DFT results

CdZnCl4 in P-42m
functional: HSE06+D3
unit cell volume: 157.2 Å³
number of formula units Z: 1
volume per atom: 26.20 Å³

AgIn₃Sb₂Se₂ in #115
functional: PBEsol
unit-cell volume (Z = 1): 247.2 Å³

AlGa₂P₂As in #44
functional: PET-OMAD-S (machine-learned potential)
cell volume (Z = 2): 252.3 Å³

AlGaSb2 in P-4m2
functional: PET-OMAD-S (machine-learned potential)
unit cell volume: 115.3 Å³
number of atoms in the cell: 4

TiWO₅ in #8
functional: PBEsol
unit-cell volume: 183.4 Å³
number of atoms in the cell: 14

YHfTaO₆ in #15
functional: HSE06
volume of the conventional unit cell (Z = 8): 854.6 Å³

h-MgO in P63/mmc
functional: r²SCAN+rVV10
unit cell volume: 43.72 Å³
number of atoms in the cell: 4
volume per atom: 10.93 Å³

AlCl3 in Cmcm
functional: r2SCAN
cell volume V (48 atoms): 1147 Å³